Simulation summary

- Cr-Al compound Cr2Al in P-3m1, No. 164, double counting: fixed, kelvin: 600: PBEsol+DMFT at 600 K with a fixed double counting magnetic ions' share of the states at the poorer edge of the gap by DMFT, taken as 0 if there is no gap or a wide band sets it 0.00 %
- Co-Ni-Cu compound Co2Ni6Cu3 in R-3m, No. 166: PBEsol+DMFT at 600 K with a fixed double counting magnetic ions' share of the states at the poorer edge of the gap by DMFT, taken as 0 if there is no gap or a wide band sets it 0.00 %, mean lasting moment of the Co atoms by DMFT 1.01 μB
- titanium zinc nitride Ti2ZnN in Cmcm, No. 63: r²SCAN+DMFT at 600 K magnetic ions' share of the states at the poorer edge of the gap by DMFT, taken as 0 if there is no gap or a wide band sets it 0.00 %
- technetium trioxide (TcO3) in Pnma, No. 62: PBEsol+DMFT at 600 K magnetic ions' share of the states at the poorer edge of the gap by DMFT, taken as 0 if there is no gap or a wide band sets it 0.00 %
- chromium niobium tungsten oxide CrNb5WO4 in P4/mmm, No. 123, double counting: following, bands: pbesol, kelvin: 600: PBEsol+DMFT at 600 K magnetic ions' share of the states at the poorer edge of the gap by DMFT, taken as 0 if there is no gap or a wide band sets it 0.00 %
- bilayer calcium ruthenate (Ca3Ru2O7) in Cmc21, No. 36: PBEsol+DMFT at 600 K magnetic ions' share of the states at the poorer edge of the gap by DMFT, taken as 0 if there is no gap or a wide band sets it 0.00 %
- yttrium cobalt boride Y2Co7B3 in P6/mmm, No. 191: r²SCAN+DMFT at 600 K with a fixed double counting magnetic ions' share of the states at the poorer edge of the gap by DMFT, taken as 0 if there is no gap or a wide band sets it 0.00 %
- C1 La1 Mn2 Si1 in Cmcm, No. 63, double counting: fixed, bands: r2scan, kelvin: 600: r²SCAN+DMFT at 600 K with a fixed double counting magnetic ions' share of the states at the poorer edge of the gap by DMFT, taken as 0 if there is no gap or a wide band sets it 0.00 %
- Fe5Si3 in Cmmm, double counting: fixed, bands: pbesol, kelvin: 600: PBEsol+DMFT at 600 K with a fixed double counting magnetic ions' share of the states at the poorer edge of the gap by DMFT, taken as 0 if there is no gap or a wide band sets it 0.00 %
- Co-Ni compound CoNi in R-3m, No. 166: PBEsol+DMFT at 600 K with a fixed double counting magnetic ions' share of the states at the poorer edge of the gap by DMFT, taken as 0 if there is no gap or a wide band sets it 0.00 %, mean lasting moment of the Co atoms by DMFT 0.89 μB
- Fe-Ni-Pd-Al compound Fe2NiPdAl4 in P4/mmm, No. 123, double counting: fixed, bands: pbesol, kelvin: 600: PBEsol+DMFT at 600 K with a fixed double counting magnetic ions' share of the states at the poorer edge of the gap by DMFT, taken as 0 if there is no gap or a wide band sets it 0.00 %
- Fe-Co compound Fe5Co2 in R-3m, No. 166: PBEsol+DMFT at 600 K with a fixed double counting magnetic ions' share of the states at the poorer edge of the gap by DMFT, taken as 0 if there is no gap or a wide band sets it 0.00 %, mean lasting moment of the Fe atoms by DMFT 2.07 μB
- Nb7Mn4Pd2 in C2/m, u: 5.3, double counting: fixed, bands: r2scan, kelvin: 600: r²SCAN+DMFT at 600 K with U = 5.3 eV and a fixed double counting magnetic ions' share of the states at the poorer edge of the gap by DMFT, taken as 0 if there is no gap or a wide band sets it 0.00 %
- cobalt palladium telluride Co3Pd9Te8 in R32, No. 155, double counting: fixed, bands: r2scan, kelvin: 600: r²SCAN+DMFT at 600 K with a fixed double counting magnetic ions' share of the states at the poorer edge of the gap by DMFT, taken as 0 if there is no gap or a wide band sets it 0.00 %
- Sc-Tc-Fe compound Sc2Tc3Fe in P63/mmc, No. 194: r²SCAN+DMFT at 600 K with a fixed double counting magnetic ions' share of the states at the poorer edge of the gap by DMFT, taken as 0 if there is no gap or a wide band sets it 0.00 %
- ZrMn6Si6 in P6/mmm: r²SCAN+DMFT at 600 K with a fixed double counting magnetic ions' share of the states at the poorer edge of the gap by DMFT, taken as 0 if there is no gap or a wide band sets it 0.00 %
- manganese iron arsenide MnFeAs in F-43m, No. 216, double counting: fixed, kelvin: 600: r²SCAN+DMFT at 600 K with a fixed double counting magnetic ions' share of the states at the poorer edge of the gap by DMFT, taken as 0 if there is no gap or a wide band sets it 0.00 %
- Fe-Co-Ga compound Fe3Co4Ga in Im-3m, No. 229, double counting: fixed, bands: r2scan, kelvin: 600: r²SCAN+DMFT at 600 K with a fixed double counting magnetic ions' share of the states at the poorer edge of the gap by DMFT, taken as 0 if there is no gap or a wide band sets it 0.00 %, mean lasting moment of the Fe atoms by DMFT 2.46 μB
- V2PtC in P63/mmc: r²SCAN+DMFT at 600 K with a fixed double counting magnetic ions' share of the states at the poorer edge of the gap by DMFT, taken as 0 if there is no gap or a wide band sets it 0.00 %
- Fe-Zn compound Fe3Zn2 in R-3m, No. 166, u: 6.5, double counting: fixed, bands: r2scan, kelvin: 600: r²SCAN+DMFT at 600 K with U = 6.5 eV and a fixed double counting magnetic ions' share of the states at the poorer edge of the gap by DMFT, taken as 0 if there is no gap or a wide band sets it 0.00 %
- strontium nickel nitride Sr3Ni7N4 in Immm, No. 71: PBEsol+DMFT at 600 K with a fixed double counting magnetic ions' share of the states at the poorer edge of the gap by DMFT, taken as 0 if there is no gap or a wide band sets it 0.00 %
- CsCl-type VMn: PBEsol+DMFT at 600 K with a fixed double counting magnetic ions' share of the states at the poorer edge of the gap by DMFT, taken as 0 if there is no gap or a wide band sets it 0.00 %, mean lasting moment of the Mn atoms by DMFT 0.19 μB
- holmium ruthenium boride HoRuB2 in Pnma, No. 62: PBEsol+DMFT at 600 K with a fixed double counting (remark: 4f levels left out) magnetic ions' share of the states at the poorer edge of the gap by DMFT, taken as 0 if there is no gap or a wide band sets it 0.00 %
- Ni-Cu-Au compound NiCuAu2 in P4/mmm, No. 123, double counting: fixed, bands: r2scan, kelvin: 600: r²SCAN+DMFT at 600 K with a fixed double counting magnetic ions' share of the states at the poorer edge of the gap by DMFT, taken as 0 if there is no gap or a wide band sets it 0.00 %